DFT results

Calculations on Hf2CoIr [P4/mmm] with DFT (r2SCAN) yield a free-carrier plasma energy without interband screening of 4.23 eV, a minimum principal-axis bare plasma energy ħω_p,min of 1.90 eV, a lowest volume plasmon energy Ep of 15.43 eV, a solar absorptance αs (opaque) of 47 %, a T_vis of a 10 nm film of 29 % and a width of the photon-energy range with hyperbolic dispersion of 0.00 eV.

With DFT (r2SCAN), we obtain for Rh12Ir3Pt [P4/mmm] a free-carrier plasma energy without interband screening of 7.69 eV, a minimum principal-axis bare plasma energy ħω_p,min of 7.11 eV, a lowest volume plasmon energy Ep of 9.06 eV, a localised surface plasmon Q factor (−ε1/ε2) for 633 nm light of 1.0, a solar absorptance αs (opaque) of 17 % and a T_vis of a 10 nm film of 10 %.